PET-OMAD-S (machine-learned potential) run on HgO (Pm-3n) finished: unit cell volume = 258.7 Å³, number of atoms in the cell = 12